Computed values

r2SCAN predicts that ZrCuZn2 (space group F-43m) has a plasma frequency of 5.39 eV, a rms Fermi velocity of 7.28 ×10⁵ m/s and a resistivity times mean free path of 12.4 ×10⁻¹⁶ Ω m².
r2SCAN predicts that ZrTaB2 (space group Amm2, #38) has a plasma frequency of 4.82 eV, a rms Fermi velocity of 5.94 ×10⁵ m/s, a resistivity times mean free path of 13.0 ×10⁻¹⁶ Ω m², a lowest plasma frequency of 3.43 eV, a highest plasma frequency of 6.62 eV and a resistivity times mean free path along best axis of 7.24 ×10⁻¹⁶ Ω m².
r2SCAN predicts that Sc3RhPdPtGa3 (space group P-6, #174) has a plasma frequency of 3.05 eV, a rms Fermi velocity of 2.94 ×10⁵ m/s, a resistivity times mean free path of 18.1 ×10⁻¹⁶ Ω m², a lowest plasma frequency of 3.01 eV, a highest plasma frequency of 3.14 eV and a resistivity times mean free path along best axis of 15.3 ×10⁻¹⁶ Ω m².
r2SCAN predicts that SrIrGa2 (space group R-3m, #166) has a plasma frequency of 4.74 eV, a rms Fermi velocity of 7.16 ×10⁵ m/s, a resistivity times mean free path of 17.8 ×10⁻¹⁶ Ω m², a lowest plasma frequency of 1.56 eV, a highest plasma frequency of 5.71 eV and a resistivity times mean free path along best axis of 12.7 ×10⁻¹⁶ Ω m².
r2SCAN gives Nb4VSi3 (space group I4/mcm, #140) a plasma frequency of 2.52 eV, a rms Fermi velocity of 3.09 ×10⁵ m/s, a resistivity times mean free path of 26.1 ×10⁻¹⁶ Ω m², a lowest plasma frequency of 2.51 eV, a highest plasma frequency of 2.53 eV and a resistivity times mean free path along best axis of 25.2 ×10⁻¹⁶ Ω m².
r2SCAN predicts that Sr4AgIn12 (space group Im-3m, #229) has a plasma frequency of 4.46 eV, a rms Fermi velocity of 6.29 ×10⁵ m/s and a resistivity times mean free path of 17.0 ×10⁻¹⁶ Ω m².
r2SCAN predicts that CuAsSe (space group P-3m1, #164) has a plasma frequency of 3.16 eV, a rms Fermi velocity of 5.41 ×10⁵ m/s, a resistivity times mean free path of 27.7 ×10⁻¹⁶ Ω m², a lowest plasma frequency of 3.02 eV, a highest plasma frequency of 3.23 eV and a resistivity times mean free path along best axis of 26.4 ×10⁻¹⁶ Ω m².
r2SCAN gives barium digermanide (BaGe2) (space group P-3m1, #164) a plasma frequency of 1.62 eV, a rms Fermi velocity of 5.40 ×10⁵ m/s, a resistivity times mean free path of 108 ×10⁻¹⁶ Ω m², a lowest plasma frequency of 1.03 eV, a highest plasma frequency of 1.84 eV and a resistivity times mean free path along best axis of 84.9 ×10⁻¹⁶ Ω m².
r2SCAN gives Mg2Ag2Ga3 (space group C2/m) a plasma frequency of 6.56 eV, a rms Fermi velocity of 10.8 ×10⁵ m/s, a resistivity times mean free path of 13.0 ×10⁻¹⁶ Ω m², a lowest plasma frequency of 6.25 eV, a highest plasma frequency of 6.74 eV and a resistivity times mean free path along best axis of 12.3 ×10⁻¹⁶ Ω m².
r2SCAN gives ScFe5 (space group F-43m, #216) a plasma frequency of 3.63 eV, a rms Fermi velocity of 3.47 ×10⁵ m/s, a resistivity times mean free path of 14.4 ×10⁻¹⁶ Ω m² and a spin polarisation of current of 41 %.
r2SCAN predicts that Sr2Ni2Ir (space group C2/c) has a plasma frequency of 2.67 eV, a rms Fermi velocity of 3.40 ×10⁵ m/s, a resistivity times mean free path of 25.1 ×10⁻¹⁶ Ω m², a lowest plasma frequency of 2.22 eV, a highest plasma frequency of 3.23 eV and a resistivity times mean free path along best axis of 18.8 ×10⁻¹⁶ Ω m².
r²SCAN+U predicts that MnAl2AsO8 (space group Cmmm, #65) has a plasma frequency of 1.53 eV, a rms Fermi velocity of 1.84 ×10⁵ m/s, a resistivity times mean free path of 40.6 ×10⁻¹⁶ Ω m², a lowest plasma frequency of 1.06 eV, a highest plasma frequency of 1.96 eV and a resistivity times mean free path along best axis of 25.9 ×10⁻¹⁶ Ω m².
r2SCAN gives Au2InBi (space group R-3m, #166) a plasma frequency of 8.49 eV, a rms Fermi velocity of 12.3 ×10⁵ m/s, a resistivity times mean free path of 8.70 ×10⁻¹⁶ Ω m², a lowest plasma frequency of 8.19 eV, a highest plasma frequency of 9.05 eV and a resistivity times mean free path along best axis of 7.60 ×10⁻¹⁶ Ω m².
r2SCAN gives Sc2MnFe5B2 (space group P4/mbm) a plasma frequency of 3.04 eV, a rms Fermi velocity of 3.18 ×10⁵ m/s, a resistivity times mean free path of 19.3 ×10⁻¹⁶ Ω m², a lowest plasma frequency of 2.36 eV, a highest plasma frequency of 4.09 eV and a resistivity times mean free path along best axis of 12.0 ×10⁻¹⁶ Ω m².
r2SCAN gives Y2PdAg3 (space group Pmm2, #25) a plasma frequency of 4.69 eV, a rms Fermi velocity of 5.29 ×10⁵ m/s, a resistivity times mean free path of 13.0 ×10⁻¹⁶ Ω m², a lowest plasma frequency of 3.40 eV, a highest plasma frequency of 5.45 eV and a resistivity times mean free path along best axis of 10.2 ×10⁻¹⁶ Ω m².
r2SCAN gives Ti2Pt2Ag (space group P4/mbm, #127) a plasma frequency of 3.63 eV, a rms Fermi velocity of 3.69 ×10⁵ m/s, a resistivity times mean free path of 15.3 ×10⁻¹⁶ Ω m², a lowest plasma frequency of 3.39 eV, a highest plasma frequency of 4.05 eV and a resistivity times mean free path along best axis of 10.3 ×10⁻¹⁶ Ω m².
r2SCAN gives BaIn7Sn5 (space group Imm2, #44) a plasma frequency of 4.39 eV, a rms Fermi velocity of 6.75 ×10⁵ m/s, a resistivity times mean free path of 19.0 ×10⁻¹⁶ Ω m², a lowest plasma frequency of 3.85 eV, a highest plasma frequency of 4.81 eV and a resistivity times mean free path along best axis of 16.3 ×10⁻¹⁶ Ω m².
r2SCAN predicts that MgCoNi (space group Imma, #74) has a plasma frequency of 5.71 eV, a rms Fermi velocity of 5.65 ×10⁵ m/s, a resistivity times mean free path of 9.83 ×10⁻¹⁶ Ω m², a lowest plasma frequency of 5.12 eV, a highest plasma frequency of 6.12 eV and a resistivity times mean free path along best axis of 7.26 ×10⁻¹⁶ Ω m².
r2SCAN gives Ba5Pt (space group Cm, #8) a plasma frequency of 0.90 eV, a rms Fermi velocity of 1.56 ×10⁵ m/s, a resistivity times mean free path of 109 ×10⁻¹⁶ Ω m², a lowest plasma frequency of 0.71 eV, a highest plasma frequency of 1.05 eV and a resistivity times mean free path along best axis of 86.8 ×10⁻¹⁶ Ω m².
r2SCAN predicts that CaIr2Al4 (space group Pnma, #62) has a plasma frequency of 3.52 eV, a rms Fermi velocity of 4.19 ×10⁵ m/s, a resistivity times mean free path of 17.8 ×10⁻¹⁶ Ω m², a lowest plasma frequency of 2.81 eV, a highest plasma frequency of 4.37 eV and a resistivity times mean free path along best axis of 12.0 ×10⁻¹⁶ Ω m².
r2SCAN gives ScMnPdPt (space group F-43m, #216) a plasma frequency of 6.05 eV, a rms Fermi velocity of 6.63 ×10⁵ m/s, a resistivity times mean free path of 9.39 ×10⁻¹⁶ Ω m² and a spin polarisation of current of -1 %.
r2SCAN gives Y2NiGaGe5 (space group Amm2, #38) a plasma frequency of 4.23 eV, a rms Fermi velocity of 6.05 ×10⁵ m/s, a resistivity times mean free path of 18.4 ×10⁻¹⁶ Ω m², a lowest plasma frequency of 1.91 eV, a highest plasma frequency of 5.03 eV and a resistivity times mean free path along best axis of 12.8 ×10⁻¹⁶ Ω m².
r2SCAN gives SrNi4C2 (space group Cmmm) a plasma frequency of 3.30 eV, a rms Fermi velocity of 3.93 ×10⁵ m/s, a resistivity times mean free path of 18.6 ×10⁻¹⁶ Ω m², a lowest plasma frequency of 2.22 eV, a highest plasma frequency of 4.16 eV and a resistivity times mean free path along best axis of 11.8 ×10⁻¹⁶ Ω m².
r2SCAN gives ZrZnIn (space group P6_3/mmc, #194) a plasma frequency of 3.55 eV, a rms Fermi velocity of 5.36 ×10⁵ m/s, a resistivity times mean free path of 22.2 ×10⁻¹⁶ Ω m², a lowest plasma frequency of 2.26 eV, a highest plasma frequency of 5.26 eV and a resistivity times mean free path along best axis of 10.8 ×10⁻¹⁶ Ω m².
r2SCAN predicts that ZrFe2Al5 (space group Cmme, #67) has a plasma frequency of 1.98 eV, a rms Fermi velocity of 2.08 ×10⁵ m/s, a resistivity times mean free path of 29.3 ×10⁻¹⁶ Ω m², a lowest plasma frequency of 1.51 eV, a highest plasma frequency of 2.38 eV and a resistivity times mean free path along best axis of 23.2 ×10⁻¹⁶ Ω m².
r2SCAN predicts that TiCrAg (space group P4/nmm) has a plasma frequency of 2.56 eV, a rms Fermi velocity of 3.78 ×10⁵ m/s, a resistivity times mean free path of 33.2 ×10⁻¹⁶ Ω m², a lowest plasma frequency of 1.45 eV, a highest plasma frequency of 2.97 eV and a resistivity times mean free path along best axis of 27.1 ×10⁻¹⁶ Ω m².
r2SCAN gives Pd3Ag3Au2 (space group Pmmm, #47) a plasma frequency of 6.10 eV, a rms Fermi velocity of 8.55 ×10⁵ m/s, a resistivity times mean free path of 12.1 ×10⁻¹⁶ Ω m², a lowest plasma frequency of 5.81 eV, a highest plasma frequency of 6.44 eV and a resistivity times mean free path along best axis of 11.2 ×10⁻¹⁶ Ω m².
r2SCAN predicts that TmNiSi2 (space group Cmcm, #63) has a plasma frequency of 4.76 eV, a rms Fermi velocity of 6.53 ×10⁵ m/s, a resistivity times mean free path of 15.1 ×10⁻¹⁶ Ω m², a lowest plasma frequency of 3.87 eV, a highest plasma frequency of 5.17 eV and a resistivity times mean free path along best axis of 13.1 ×10⁻¹⁶ Ω m².
r²SCAN+rVV10 predicts that V3WTe7Se (space group R3m, #160) has a plasma frequency of 0.69 eV, a rms Fermi velocity of 2.17 ×10⁵ m/s, a resistivity times mean free path of 248 ×10⁻¹⁶ Ω m², a lowest plasma frequency of 0.13 eV, a highest plasma frequency of 0.84 eV and a resistivity times mean free path along best axis of 170 ×10⁻¹⁶ Ω m².
r2SCAN gives Ni15RhZn4 (space group P4/mmm, #123) a plasma frequency of 4.03 eV, a rms Fermi velocity of 3.15 ×10⁵ m/s, a resistivity times mean free path of 12.1 ×10⁻¹⁶ Ω m², a lowest plasma frequency of 3.44 eV, a highest plasma frequency of 4.29 eV and a resistivity times mean free path along best axis of 10.1 ×10⁻¹⁶ Ω m².
r2SCAN gives YMg2S3 (space group P-3m1, #164) a plasma frequency of 3.41 eV, a rms Fermi velocity of 6.28 ×10⁵ m/s, a resistivity times mean free path of 26.9 ×10⁻¹⁶ Ω m², a lowest plasma frequency of 1.20 eV, a highest plasma frequency of 4.09 eV and a resistivity times mean free path along best axis of 18.7 ×10⁻¹⁶ Ω m².
r2SCAN gives ScAgGaSn (space group Pmmm, #47) a plasma frequency of 5.71 eV, a rms Fermi velocity of 8.52 ×10⁵ m/s, a resistivity times mean free path of 13.5 ×10⁻¹⁶ Ω m², a lowest plasma frequency of 5.57 eV, a highest plasma frequency of 5.98 eV and a resistivity times mean free path along best axis of 11.5 ×10⁻¹⁶ Ω m².